Formula  Symmetry  System  Functional  Remark  Maximum zone-center phonon frequency (no LO-TO splitting) [1/cm]
Y2SiMoO8  I-4  on the lattice of Y2GeMoO8  CHGNet 0.3.0+D3(BJ) (machine-learned potential)  without LO-TO splitting  840
CoFBr  P21/m  on the lattice of CoFCl  rVV10  without LO-TO splitting  345
Ca6 O8 Sn1  Fm-3m  pressure: 1.5 GPa  r²SCAN  without LO-TO splitting  545
Ag2 Al1 Ba2  Immm  -  PBEsol  without LO-TO splitting  217
Ca2Au  Cmce  -  PBEsol  without LO-TO splitting  178
Co2Pt2Cu3  C2/m  -  MACE-MPA-0 (machine-learned potential)  without LO-TO splitting  224
Ni1 Sb1 Se1  Pmn21  -  PET-OMat-S (machine-learned potential)  without LO-TO splitting  212
Al2 Co1 Y1 Zn1  I4mm  -  r²SCAN  without LO-TO splitting  341
KH4WNS4  I-4  -  rev-vdW-DF2  without LO-TO splitting  3083
Cd3 Hg2 S3 Se2  R3m  -  PET-OMat-S (machine-learned potential)  without LO-TO splitting  271
Lu2SbTe  Fd-3m  -  PET-MAD-S 1.6 (machine-learned potential)  without LO-TO splitting  163
Ge2 P3 Sb1 Zn2  C2  uniaxially strained by -3.6% along [010], zero transverse strain  r²SCAN  without LO-TO splitting  388
Ca2 Cu1 F8 Sr1  P-1  -  r²SCAN  without LO-TO splitting  512
Ca2 Cd1 N1 Sb1  P4/mmm  with the lattice vectors of Ca2ZnNSb  HSE12  without LO-TO splitting  794
Ag2 Al1 Eu2  Immm  -  r²SCAN  without LO-TO splitting  244
S4 Te1 Zn5  R3m  pressure: 3 GPa  HSE06  without LO-TO splitting  354